Computed values

At the r2SCAN level, Ni2WAl (P-1) shows a calculated density of 10.87 g cm⁻³, a decomposition energy (negative if stable) of 67 meV/atom, an E_coh of 5.53 eV/atom and a density of states at the Fermi energy of 0.38 per eV per atom. At the r2SCAN+rVV10 level, amorphous As5S85Se10 (remark: a learned potential made the glass) shows a mass density (ρ) of 2.32 g cm⁻³. At the HSE06+D3 level, AgBi4Te7 (P-3m1) shows a calculated density of 8.36 g cm⁻³ and a decomposition energy (negative if stable) of 34 meV/atom. According to r2SCAN+rVV10, Sc3Ir2 (P-3m1) has a calculated density of 8.93 g cm⁻³, a decomposition energy (negative if stable) of 49 meV/atom, an E_coh of 6.46 eV/atom and a density of states at the Fermi energy of 0.68 per eV per atom.